Ca4Ag2Ga (R-3m, #166) / MACE-MPA-0 (machine-learned potential) / unit cell volume (hexagonal axes, Z = 3): 604.5 Å³
Sr2MgLi (P4mm, #99) / DFT (PBEsol) / unit cell volume: 141.8 Å³ / number of atoms in the cell: 4 / volume per atom: 35.45 Å³
InGaAsSb (R3m) / PET-OMat-S (machine-learned potential) / unit cell volume (hexagonal axes): 362.2 Å³ / number of atoms in the cell: 12
ilmenite-type SnMnO3 / DFT (PBEsol) / unit cell volume (hexagonal axes, 30 atoms): 358.3 Å³ / volume per atom: 11.94 Å³
CrB-type ThRh / MACE-MPA-0 (machine-learned potential) / unit cell volume: 187.5 Å³ / number of formula units Z: 4 / volume per atom: 23.44 Å³
Ag3Cu3P2S8 (P1, #1) / DFT (PBEsol) / unit cell volume (16 atoms): 297.2 Å³
Hg4SSe3 (Amm2, #38) / hybrid DFT (HSE06) / unit cell volume: 459.2 Å³ / number of atoms in the cell: 16
HfSi3C2Ge2 (P3m1) / PET-MAD-S 1.6 (machine-learned potential) / unit cell volume: 119.1 Å³ / number of atoms in the cell: 8